Computed values

According to HSE06+D3(BJ), NbMoSSe₃ [P3m1] has a unit cell volume (Z = 1) of 114.0 Å³. According to MS1, InGa₂BSb₄ [R3m] has a unit cell volume (hexagonal axes, Z = 3) of 663.2 Å³ and a volume per atom of 27.64 Å³. According to PET-OMat-S (machine-learned potential), NbW₃Si₈ [Immm] has a cell volume of 334.9 Å³, a number of formula units Z of 2 and a volume per atom of 13.95 Å³. At the DFT (PBE) level, Sc2InAlN4 [P3m1] shows a cell volume of 111.4 Å³, a number of formula units Z of 1 and a volume per atom of 13.93 Å³. According to r2SCAN+rVV10, Fe5AgSe2 [Amm2] has a conventional cell volume (32 atoms) of 539.5 Å³ and a volume per atom of 16.86 Å³. According to r2SCAN+rVV10, KLaCo₃Ge₃ [P4/nmm] has a volume of the unit cell of 341.1 Å³ and a number of atoms in the cell of 16. At the r2SCAN+rVV10 level, HfS2 [P63mc] shows a unit cell volume (Z = 2) of 135.1 Å³ and a volume per atom of 22.52 Å³. At the PET-OMAD-S (machine-learned potential) level, zinc-blende GaAs [F-43m] shows a unit cell volume of 181.7 Å³ and a number of atoms in the cell of 8. According to PBE+U, Na3Li3CoO4 [P63mc] has a unit-cell volume of 245.7 Å³, a number of atoms in the cell of 22 and a volume per atom of 11.17 Å³. At the r2SCAN+rVV10 level, Cs₂ZnTe₂ [Ibam] shows a unit cell volume of 838.0 Å³, a number of formula units Z of 4 and a volume per atom of 41.90 Å³. According to DFT (PBEsol), GaB₃SbAs₃ [R3m] has a cell volume V (hexagonal axes) of 404.8 Å³ and a number of formula units Z of 3. According to r2SCAN meta-GGA, Ra₂NpO₂(PO₄)₂ [C2/m] has a unit cell volume of 495.3 Å³, a number of atoms in the cell of 30 and a volume per atom of 16.51 Å³. At the DFT (PBE) level, TiCo₆Ge₆ [P6/mmm] shows a unit cell volume of 168.9 Å³ and a number of atoms in the cell of 13. At the r2SCAN meta-GGA level, Hf₃Pd₂Zn [P4mm] shows a unit-cell volume of 107.6 Å³, a number of atoms in the cell of 6 and a volume per atom of 17.94 Å³. At the r2SCAN meta-GGA level, Ag8Mg3Ga4NbF28 [P1] shows a conventional cell volume of 575.1 Å³, a number of atoms in the cell of 44 and a volume per atom of 13.07 Å³. At the SevenNet-l3i5 (machine-learned potential) level, GaSbO4 [C2/m] shows a unit cell volume (Z = 4) of 309.5 Å³. At the r2SCAN meta-GGA level, ScIr₃B₂ [P6/mmm] shows a conventional cell volume (Z = 1) of 77.10 Å³. At the DFT-LDA level, NaTlO2 [R-3m] shows a conventional cell volume (hexagonal axes) of 155.1 Å³, a number of atoms in the cell of 12 and a volume per atom of 12.93 Å³. According to PET-MAD-S 1.6 (machine-learned potential), Ti2O [P42/mnm] has a volume of the unit cell of 73.14 Å³ and a number of formula units Z of 2. At the DFT-LDA level, TaNbC₂ [P-3m1] shows a unit cell volume of 46.06 Å³ and a number of formula units Z of 1. At the r2SCAN meta-GGA level, K₂Li₂SeTe [P4mm] shows a volume of the conventional unit cell of 163.3 Å³ and a number of formula units Z of 1. According to r2SCAN meta-GGA, La₄PtO₈ [Cmmm] has a conventional cell volume of 376.6 Å³ and a number of atoms in the cell of 26. At the r2SCAN+U level, Cs2NaPbF6 [Fm-3m] shows a cell volume V of 755.6 Å³ and a number of atoms in the cell of 40. At the WC level, LuSc₂N₃ [Immm] shows a volume of the unit cell (Z = 2) of 142.2 Å³ and a volume per atom of 11.85 Å³. According to GFN1-xTB (tight binding), W₂Ti₂S₇Se [Cm] has a unit-cell volume of 408.5 Å³, a number of formula units Z of 2 and a volume per atom of 17.02 Å³. At the HSE06 hybrid DFT level, Sc2AuIn [P4/mmm] shows a cell volume of 84.15 Å³ and a number of formula units Z of 1. At the PET-OMATPES (a learned potential that was trained on r2SCAN), at its own relaxed structure and not DFT's level, C15 LaRh₂ shows a unit-cell volume of 449.0 Å³ and a number of atoms in the cell of 24. At the r2SCAN meta-GGA level, BeHgZnS3 [P3m1] shows a unit cell volume (6 atoms) of 118.2 Å³ and a volume per atom of 19.70 Å³. At the rVV10 level, Ta₂MoWS₈ [Pmm2] shows a unit-cell volume of 231.9 Å³ and a number of atoms in the cell of 12. According to r2SCAN+rVV10, C14H16N2O6Zn [P-1] has a unit cell volume of 356.9 Å³, a number of atoms in the cell of 39 and a volume per atom of 9.150 Å³. At the r2SCAN meta-GGA level, HfTi₃Se₈ [P1] shows a volume of the conventional unit cell of 252.9 Å³ and a number of atoms in the cell of 12. At the DFT (PBEsol) level, Co3Ga4 [R-3m] shows a volume of the unit cell (hexagonal axes) of 266.0 Å³ and a number of formula units Z of 3.